Computed values

monoclinic lutetium oxide
functional: r2SCAN
average Bader charge of Lu: 2.17 e
average Bader charge of O: -1.45 e

BaS4O13 (C2/c)
functional: r2SCAN
average Bader charge of Ba: 1.79 e
average Bader charge of S: 3.92 e
average Bader charge of O: -1.34 e

monoclinic Pd3ScLa (P21/c)
functional: r2SCAN
average Bader charge of La: 1.45 e
average Bader charge of Sc: 1.57 e
average Bader charge of Pd: -1.01 e

orthorhombic CrScMgS4 (Imma)
functional: r2SCAN
average Bader charge of Mg: 1.68 e
average Bader charge of Sc: 1.89 e
average Bader charge of Cr: 1.45 e
average Bader charge of S: -1.26 e

monoclinic 2,5-dithiobiurea (C2H6N4S2) (C2/c)
functional: r2SCAN+rVV10
average Bader charge of C: 0.88 e
average Bader charge of H: 0.48 e
average Bader charge of N: -1.09 e
average Bader charge of S: -0.13 e

CeThSn6 (P4/mmm)
functional: r2SCAN
average Bader charge of Ce: 1.31 e
average Bader charge of Th: 1.53 e
average Bader charge of Sn: -0.47 e

monoclinic Au2Sr6NS (P21/c)
functional: r2SCAN+rVV10
average Bader charge of Sr: 1.29 e
average Bader charge of Au: -2.06 e
average Bader charge of N: -2.05 e
average Bader charge of S: -1.60 e

YIr2GaSi (P4/nmm)
functional: r2SCAN
average Bader charge of Y: 1.85 e
average Bader charge of Ir: -1.77 e
average Bader charge of Ga: 0.42 e
average Bader charge of Si: 1.27 e

orthorhombic Zn5NiY6 (Cmmm)
functional: r2SCAN
average Bader charge of Y: 1.49 e
average Bader charge of Ni: -1.82 e
average Bader charge of Zn: -1.42 e

monoclinic gallium(III) telluride (Ga2Te3) (C2/m)
functional: r2SCAN+rVV10
average Bader charge of Ga: 0.70 e
average Bader charge of Te: -0.47 e

tetragonal ZnLi2SiTe4 (I-4)
functional: r2SCAN+rVV10
average Bader charge of Li: 0.87 e
average Bader charge of Zn: 0.59 e
average Bader charge of Si: 0.97 e
average Bader charge of Te: -0.83 e

monoclinic Hg2MgCs2Te4 (C2/m)
functional: r2SCAN+rVV10
average Bader charge of Cs: 0.76 e
average Bader charge of Mg: 1.63 e
average Bader charge of Hg: 0.12 e
average Bader charge of Te: -0.85 e

Cu7Ag (C2/m)
functional: r2SCAN
average Bader charge of Cu: 0.02 e
average Bader charge of Ag: -0.13 e

monoclinic Tl6Hg2SeS2 (C2/m)
functional: r2SCAN+rVV10
average Bader charge of Hg: -0.08 e
average Bader charge of Tl: 0.49 e
average Bader charge of Se: -0.85 e
average Bader charge of S: -0.95 e

Y5CuAl4 (P4/mmm)
functional: r2SCAN
average Bader charge of Y: 1.39 e
average Bader charge of Cu: -1.49 e
average Bader charge of Al: -1.36 e

monoclinic In4Mg (C2)
functional: r2SCAN
average Bader charge of Mg: 1.45 e
average Bader charge of In: -0.36 e

cubic InAuLaCa (F-43m)
functional: r2SCAN
average Bader charge of Ca: 1.37 e
average Bader charge of La: 1.38 e
average Bader charge of Au: -1.53 e
average Bader charge of In: -1.22 e

rhombohedral hafnium indium carbide (Hf2InC) (R3m)
functional: r2SCAN
average Bader charge of Hf: 1.58 e
average Bader charge of In: -0.87 e
average Bader charge of C: -2.30 e

cubic PbSrRb2F6 (Fm-3m)
functional: r2SCAN
average Bader charge of Rb: 0.92 e
average Bader charge of Sr: 1.69 e
average Bader charge of Pb: 1.58 e
average Bader charge of F: -0.85 e

orthorhombic SbI2Cl (Imm2)
functional: r2SCAN+rVV10
average Bader charge of Sb: 1.26 e
average Bader charge of I: -0.34 e
average Bader charge of Cl: -0.59 e

monoclinic Ca2SrBr6 (C2/m)
functional: r2SCAN+rVV10
average Bader charge of Sr: 1.58 e
average Bader charge of Ca: 1.57 e
average Bader charge of Br: -0.79 e

Sc5AgAl4 (P4/mmm)
functional: r2SCAN
average Bader charge of Sc: 1.34 e
average Bader charge of Ag: -1.46 e
average Bader charge of Al: -1.31 e

NaClO4·H2O (C2/c)
functional: r2SCAN
average Bader charge of Na: 0.91 e
average Bader charge of H: 0.62 e
average Bader charge of Cl: 3.39 e
average Bader charge of O: -1.11 e

monoclinic Ga3V2Ti4C3 (C2/c)
functional: r2SCAN
average Bader charge of Ti: 1.50 e
average Bader charge of V: 1.22 e
average Bader charge of Ga: -0.86 e
average Bader charge of C: -1.96 e

monoclinic Ga2Zn3Ag3 (C2/m)
functional: r2SCAN
average Bader charge of Ag: -0.23 e
average Bader charge of Zn: 0.16 e
average Bader charge of Ga: 0.11 e

rhombohedral V3LiCl8 (R-3m)
functional: r2SCAN+U+rVV10
average Bader charge of Li: 0.91 e
average Bader charge of V: 1.56 e
average Bader charge of Cl: -0.70 e

tetragonal InRu5Si4 (P4/mmm)
functional: r2SCAN
average Bader charge of Ru: -0.78 e
average Bader charge of In: 0.47 e
average Bader charge of Si: 0.86 e

tetragonal AuHf2Si2 (P4/mbm)
functional: r2SCAN
average Bader charge of Hf: 1.52 e
average Bader charge of Au: -1.24 e
average Bader charge of Si: -0.89 e

monoclinic C16H10 (P21/c)
functional: r2SCAN+rVV10
average Bader charge of C: -0.04 e
average Bader charge of H: 0.06 e

monoclinic CoCl2·6H2O (C2/m)
functional: r2SCAN+U+rVV10
average Bader charge of Co: 1.42 e
average Bader charge of O: -1.25 e
average Bader charge of H: 0.63 e
average Bader charge of Cl: -0.73 e

rhombohedral Zn17Pu2 (R-3m)
functional: r2SCAN
average Bader charge of Pu: 1.26 e
average Bader charge of Zn: -0.15 e

tetragonal Al2AgNi (P4/mmm)
functional: r2SCAN
average Bader charge of Ni: -2.15 e
average Bader charge of Ag: -0.88 e
average Bader charge of Al: 1.52 e